K₆Na₃GaSb₄ (P6₃/mmc, No. 194) by r²SCAN+rVV10 => calculated volume deformation potential of the minimum direct band gap -1.42 eV, bulk modulus −V(∂P/∂V) 19.9 GPa
CaMg4S5 (C2/m) by DFT-HSE06 => ε∞ 4.90, RI 2.21, Δn 0.005, optical reflectivity at photon energies below Eg 0.143, electronic polarizability 25.2 Å³ per formula unit
ordered Ba₀.₂₅Ca₀.₇₅S (P4/mmm, No. 123) by r²SCAN+rVV10 => bulk modulus K 56 GPa
LaRh₂Si₂ (I4/mmm, No. 139) by DFT-r2SCAN => Im ε_inter at ħω = 0.5 eV 37, Im ε_inter at ħω = 0.75 eV 35, Im ε_inter at ħω = 1 eV 27, Im ε_inter at ħω = 1.25 eV 21, Im ε_inter at ħω = 1.5 eV 18, Im ε_inter at ħω = 2 eV 15
K2(OH)Br (P21/m) by DFT-r2SCAN => ε∞ 2.40, ionic contribution to the dielectric constant 3.27, RI 1.55, Δn 0.014, optical reflectivity at photon energies below Eg 0.046, electronic polarizability 8.70 Å³ per formula unit
Hf₂Cu (P4/mmm, No. 123) by DFT-PBEsol => formation energy from the elements -0.1 eV atom⁻¹
CeB4O6(OH)2Cl (Cc) by r²SCAN+U shifted to the HSE06 gap => refractive index in the long-wavelength limit 1.62, ε∞ 2.64, real refractive index (589 nm) 1.64, birefringence in the long-wavelength limit 0.032, optical anisotropy Δn (589 nm) 0.032, Abbe no. 84
IrP₄ (P2₁/c, No. 14) by DFT-r2SCAN => Im ε_inter at ħω = 0.5 eV 12, Im ε_inter at ħω = 0.75 eV 13, Im ε_inter at ħω = 1 eV 17, Im ε_inter at ħω = 1.25 eV 7.9, Im ε_inter at ħω = 1.5 eV 5.9, Im ε_inter at ħω = 2 eV 8.2
C20H22Br2I2N8O4S2 (P-1) by r²SCAN+rVV10 => mean Bader atomic volume of bromine 41.0 Å3
Ca₂RuSbO₆ (P2₁/c, No. 14) by DFT-r2SCAN => ratio of bulk modulus to shear modulus 2.31, speed of longitudinal sound waves 6.99 km/s, shear-wave speed cs 3.66 km/s, average sound velocity 4.09 km/s, Debye temp. 535 K, minimal lattice thermal conductivity (k_min) 1.5 W m⁻¹ K⁻¹
YbGa₄Ge₂ (I4cm, No. 108) by DFT-r2SCAN => electric field gradient Vzz at Ge -14.1 ×10²¹ V/m², EFG asymmetry parameter η at the Ge site 0.05, magnitude of CQ(Ge) 66.9 MHz, highest nuclear quadrupole resonance frequency of germanium 11.1 MHz
La6Ag2Zn (P-3m1) by r²SCAN+rVV10 => electronic density of states near the Fermi level (within about 0.2 eV) 1.069 states/eV per atom
NASICON-type NaHf₂(AsO₄)₃ by DFT-r2SCAN => ratio of bulk modulus to shear modulus 1.97, speed of longitudinal sound waves 5.55 km/s, shear-wave speed cs 3.06 km/s, average sound velocity 3.41 km/s, Debye temp. 407 K, minimal lattice thermal conductivity (k_min) 1.0 W m⁻¹ K⁻¹
gallium niobate (Cmcm, No. 63) by vdW-DF-C09 => effective mass of electrons 0.87 m_0
Zn₂MnTeO₆ (C2/c, No. 15) by r²SCAN+U => root-mean-square displacement of Zn along one axis at 0 K 0.042 Å, root-mean-square displacement of Mn along one axis at 0 K 0.045 Å, root-mean-square displacement of Te along one axis at 0 K 0.029 Å, root-mean-square displacement of O along one axis at 0 K 0.055 Å
holmium sesquisulfide (Pnma, No. 62) by DFT-r2SCAN => effective mass of electrons 0.45 m_0
CaMgPH (R3̄m, No. 166), +2% equibiaxial strain in (112̄0), other strain components zero by MACE-MPA-0 (machine-learned potential) => strain energy per atom 4.792 meV per atom, mean in-plane stress (negative in compression) 1.968 GPa
BiGa₂AlS₆ (C2/c, No. 15) by DFT-r2SCAN => magnitude of CQ(Ga) 37.7 MHz, highest nuclear quadrupole resonance frequency of gallium 21.1 MHz, electric field gradient Vzz at Al -3.05 ×10²¹ V/m², EFG asymmetry parameter η at the Al site 0.20, magnitude of CQ(Al) 10.8 MHz, highest nuclear quadrupole resonance frequency of aluminum 3.21 MHz
Ca₂RhAg (Fm3̄m, No. 225) by DFT-r2SCAN => Im ε_inter at ħω = 0.5 eV 49, Im ε_inter at ħω = 0.75 eV 84, Im ε_inter at ħω = 1 eV 69, Im ε_inter at ħω = 1.25 eV 28, Im ε_inter at ħω = 1.5 eV 17, Im ε_inter at ħω = 2 eV 14
BaLa₃Ru (C2/m, No. 12) by DFT-r2SCAN => unscreened Drude plasma energy 2.30 eV, smallest principal Drude plasma energy ħω_p 1.99 eV, energy of the lowest plasmon mode 9.20 eV, negative of the ratio of the real to the imaginary part of the permittivity at 633 nm 0.14, opaque-surface solar absorptance α_sol 43 %, luminous transmittance T_lum for a 10 nm thin film 30 %
Ta₂V₃Si (P6₃/mmc, No. 194) by DFT-r2SCAN => density 10.32 g/cm^3, energy relative to competing phases 36 meV per atom, energy of cohesion 6.14 eV atom⁻¹, DOS at the Fermi level 0.90 per eV per atom
CdHg₂ZnTe₄ (I4̄, No. 82), (001) biaxial strain, ε = +1.6% by DFT-HSE06 (remark: doubtful: two programs disagree under PBEsol) => calculated VBM–CBM gap 0.7 eV
C₅H₄BrNO (Pna2₁, No. 33) by r²SCAN+rVV10 => Bader partial charge averaged over C sites 0.35 e, Bader partial charge averaged over H sites 0.23 e, Bader partial charge averaged over O sites -1.23 e, Bader partial charge averaged over N sites -1.35 e, Bader partial charge averaged over Br sites -0.07 e
C₁₆H₁₆FN₃O₄ (P1̄, No. 2) by r²SCAN+rVV10 => m*_DOS (electrons) 6.9 m_0, conduction band effective density of states Nc at 300 K 4.5e+20 cm^-3, ΔE to next CB 0.18 eV, valence-band hole effective mass 8.0 m_0, density-of-states mass md* for holes 6.5 m_0, effective density of states at the valence band edge at 300 K 4.2e+20 cm^-3
CaMgSeS (Amm2, No. 38) by DFT-HSE06 (remark: without LO-TO splitting) => highest Γ-point phonon frequency 354 cm⁻¹
BaRhPd₂In₄ (R3̄m, No. 166) by DFT-r2SCAN => bulk modulus K 66 GPa
Ba₂Ag₃InBi₄ (P4̄m2, No. 115) by r²SCAN+rVV10 (remark: metallic, and in good metals electrons carry most of the heat) => ratio of bulk modulus to shear modulus 3.44, speed of longitudinal sound waves 2.81 km/s, shear-wave speed cs 1.29 km/s, average sound velocity 1.45 km/s, Debye temp. 139 K, minimal lattice thermal conductivity (k_min) 0.31 W m⁻¹ K⁻¹
CuIr2O6 (P42/mnm), (001) surface, ending in half a plane of CuO2 over IrO2 by DFT-r2SCAN => mean tensile surface stress (τ11 + τ22)/2 0.7 N/m
Rh₃In₂Se₂ (R3̄m, No. 166) by DFT-r2SCAN => spectral width of the hyperbolic regime 0.00 eV, avg. Im ε_inter for λ from 800 to 2500 nm 21
LaZnAsO (R-3m) by DFT-r2SCAN => vibrational contribution to the free energy at 50 K 35 meV per atom, vibrational contribution to the free energy at 100 K 32 meV per atom, vibrational contribution to the free energy at 200 K 14 meV per atom, vibrational contribution to the free energy at 298 K -14 meV per atom, vibrational contribution to the free energy at 600 K -142 meV per atom, vibrational contribution to the free energy at 1000 K -371 meV per atom
CrCu7 (Fm-3m) by DFT-r2SCAN => dNN(Cr–Cu) 2.57 Å, nearest-neighbour Cu–Cu distance 2.57 Å
InGaO₃ II by DD-RSH-CAM with spin-orbit coupling => calculated VBM–CBM gap 4.6 eV [experimental value: InGaO3 (β-Ga2O3 type, C2/m): band gap = 3.3 eV (approximate)]